Simulation summary

SrHg2 [P6/mmm]; r2SCAN; cell volume V: 85.89 Å³; number of formula units Z: 1; volume per atom: 28.63 Å³
AgAl₂LiS₄ [I-4, #82]; r2SCAN; cell volume (Z = 2): 327.8 Å³; volume per atom: 20.49 Å³
Ni2Pd6Sb [C2/m]; r2SCAN; cell volume V: 263.9 Å³; number of formula units Z: 2
Ca₂Cd₃Se₄Te [Cm, #8]; HSE06; unit cell volume (20 atoms): 510.0 Å³
Cu₄F₇Fe [F-43m, #216]; PBE+U; unit cell volume (Z = 4): 731.0 Å³; volume per atom: 15.23 Å³
L12 AlPt₃; MEAM (force field); cell volume (4 atoms): 57.94 Å³
Ca₂Cu₃Mn₃O₂₄Tc₆Ti₂ [R-3, #148]; r2SCAN+U; unit cell volume (hexagonal axes, 120 atoms): 1285 Å³; volume per atom: 10.71 Å³
KYSiS4 [P21]; r2SCAN; conventional cell volume (14 atoms): 353.6 Å³
LiAgSe [P63/mmc]; PET-MAD-S 1.6 (machine-learned potential); unit cell volume: 115.6 Å³; number of atoms in the cell: 6
orthorhombic perovskite KNbO₃; MACE-MPA-0 (machine-learned potential); unit cell volume (Z = 2): 137.4 Å³
CdMgO₃Zn [P3m1, #156]; PBEsol; unit cell volume: 79.38 Å³; number of formula units Z: 1
Ba₂CdO₃ [C2/c, #15]; MACE-MPA-0 (machine-learned potential); volume of the conventional unit cell: 976.3 Å³; number of atoms in the cell: 48; volume per atom: 20.34 Å³
MnPtRhTa [Pmmm, #47]; r2SCAN; cell volume V: 59.32 Å³; number of atoms in the cell: 4
GaAlO3 [R3m]; PBEsol; volume of the unit cell (hexagonal axes): 162.2 Å³; number of formula units Z: 3
PbSi₆Sn [R3m, #160]; GFN1-xTB (tight binding); volume of the unit cell (hexagonal axes, 24 atoms): 591.0 Å³
Br₆CaGe [Fm-3m, #225]; r2SCAN; unit cell volume: 1236 Å³; number of formula units Z: 4; volume per atom: 38.63 Å³
GeNi₄SiY [Pnma, #62]; PBE; volume of the unit cell (28 atoms): 385.3 Å³
Ge₆MgMn₆ [Cmmm, #65]; r2SCAN; unit cell volume: 392.1 Å³; number of formula units Z: 2; volume per atom: 15.08 Å³
AsGaNi₅ [P4/mmm, #123]; r2SCAN; unit cell volume: 83.31 Å³; number of formula units Z: 1
Ba₂MgSn₄Zn₃ [P-4m2, #115]; r2SCAN; volume of the conventional unit cell: 264.1 Å³; number of formula units Z: 1
NTa [P-62m, #189]; HSE06; volume of the conventional unit cell: 67.53 Å³; number of atoms in the cell: 6
NaO₆Si₂Tb [P-1, #2]; r2SCAN; conventional cell volume: 423.9 Å³; number of formula units Z: 3; volume per atom: 14.13 Å³
Cr₃O₁₂W [Pm, #6]; rVV10; unit-cell volume: 194.9 Å³; number of atoms in the cell: 16; volume per atom: 12.18 Å³
Li₇Rh [Fm-3m, #225]; optB88-vdW; cell volume V (32 atoms): 492.8 Å³
GaIn₃S₂Se₂ [R3m, #160]; BLYP+D3; unit-cell volume (hexagonal axes): 673.1 Å³; number of formula units Z: 3
1T-PtSe2 [P-3m1]; PBE+D3(BJ); unit cell volume: 59.23 Å³; number of formula units Z: 1; volume per atom: 19.74 Å³
SbScSe2Te [R3m]; PET-OMat-S+D3(BJ) (machine-learned potential); cell volume (hexagonal axes, Z = 3): 393.3 Å³
Al₃InO₆ [R-3, #148]; LDA; volume of the conventional unit cell (hexagonal axes): 296.2 Å³; number of formula units Z: 3; volume per atom: 9.873 Å³
Ba₃O₇V₂ [I4/mmm, #139]; PET-OMat-S (machine-learned potential); unit cell volume (24 atoms): 351.0 Å³
F₇LaNb [P2₁/c, #14]; r2SCAN+rVV10; unit cell volume (Z = 4): 487.1 Å³
2H-AgGaO₂; r2SCAN+rVV10; cell volume (Z = 2): 94.72 Å³
cristobalite-like GeSe₂ [I-42d, #122]; PBE; volume of the conventional unit cell (Z = 4): 354.3 Å³; volume per atom: 29.53 Å³